Simulation summary

DFT (r2SCAN) predicts that In4SbAs3 (Pmm2) has a magnetic moment of 0.00 μB/formula unit. DFT (r2SCAN) gives Zr2CoZn3 (No. 166) a magnetic moment of 0.22 μB/formula unit.